First-principles data

crystal & symmetry & theory & remark & result \\
\hline
AuCoY$_2$ & Amm2 & DFT-r2SCAN & - & total spin moment 0.00 μB per formula unit \\
MnCoS$_3$ & P2$_1$/m & DFT-PBEsol & another spin order may be lower & total magnetic moment 2.30 μB per formula unit \\
La2ScN3 & Cm & DFT-r2SCAN & - & magnetic moment 0.00 μB/formula unit \\
MgCrAlO4 & Imma & DFT-PBEsol & other calculations of this phase find no net moment & magnetic moment 3.00 μB/formula unit \\
ScRhPd4H4 & Cmmm & DFT-r2SCAN & - & total magnetic moment per formula unit 0.00 μB \\
BiRaO$_3$ & Pm$\bar{3}$m & r²SCAN+rVV10 & - & magnetic moment per formula unit 0.00 μB \\
Fe5Se4 & I4/m & DFT-r2SCAN & - & net moment 0.00 μB/formula unit \\
Rb2PbZnS4 & I-42m & DFT-r2SCAN & - & total magnetic moment 0.00 μB per formula unit \\
PdPtMn$_2$ & P4/mmm & DFT (LDA) & not the ground state & total magnetic moment 8.91 μB/formula unit \\
PuK$_2$Br$_5$ & Pnma & r²SCAN+U & - & total magnetic moment 5.00 μB/formula unit \\
Eu$_3$Sb$_5$O$_{12}$ & I$\bar{4}$3m & r²SCAN0 & - & net moment 18.0 μB/formula unit \\
K3CuS2 & R-3c & DFT-HSE06 & - & total magnetic moment per formula unit 0.00 μB \\
Fe5Co3Pd2 & P4/mmm & DFT-r2SCAN & another spin order may be lower & total spin moment 20.63 μB per formula unit \\
Ag$_2$Sb$_2$MnS$_6$ & C2/m & r²SCAN+rVV10 & other calculations of this phase find no net moment & total spin moment 4.52 μB per formula unit \\
Cu$_2$K$_3$F$_7$ & I4/mmm & r²SCAN+U & - & total magnetic moment 0.00 μB per formula unit \\
SrYPd2Bi3 & P21/m & DFT-r2SCAN & - & magnetic moment 0.00 μB per formula unit \\
tetragonal K$_{3}$ZnH$_{5}$ & I4/mcm, no. 140 & r²SCAN+rVV10 & - & total magnetic moment 0.00 μB per formula unit \\
Co$_2$Yb & I4$_1$/amd & optB88-vdW & 4f moments left out; another spin order may be lower & magnetic moment 1.94 μB per formula unit \\
Li5AlB4 & R-3m & DFT-r2SCAN & - & total spin moment per formula unit 0.00 μB \\
L10 ZnPt & - & DFT-r2SCAN & - & magnetic moment 0.00 μB/formula unit \\
Ni$_5$Gd & P6/mmm & PBEsol+U & - & magnetic moment 5.62 μB/formula unit \\
Pt$_6$CoFe$_2$Hf$_3$ & C2/m & DFT-PBEsol & doubtful: it relaxed to a cell whose proportions differ from the given one's by over 8%; another spin order may be lower & total spin moment 4.63 μB/formula unit \\
CrTeI & F-43m & r²SCAN+rVV10 & - & magnetic moment per formula unit 0.00 μB \\
Mn2Al3Ga3 & P2/m & DFT-r2SCAN & another spin order may be lower & total magnetic moment 4.32 μB/formula unit \\
Li2V3SbO8 & R-3m & DFT-r2SCAN & - & net magnetic moment 0.00 μB/formula unit \\
EuGa2O4 & Ama2 & DFT-r2SCAN & - & total spin moment 6.94 μB/formula unit \\
PdAg$_7$F$_{12}$ & R$\bar{3}$ & DFT-r2SCAN & - & net magnetic moment 0.98 μB/formula unit \\
Mo$_{12}$Ir$_3$Bi$_5$O$_{48}$ & R3 & DFT-r2SCAN & - & magnetic moment 0.00 μB/formula unit \\
CuRbF$_4$ & Cmcm & r²SCAN+rVV10 & - & magnetic moment 0.00 μB/formula unit \\
Fe$_2$MnGd$_2$ & Immm & DFT-PBEsol & another spin order may be lower & magnetic moment per formula unit 13.00 μB \\
PbGe$_2$O$_6$ & C2/m & DFT-r2SCAN & - & magnetic moment 0.00 μB per formula unit \\
Zr$_5$SiSb$_3$ & P6$_3$/mcm & DFT-r2SCAN & - & net magnetic moment per f.u. 0.00 μB \\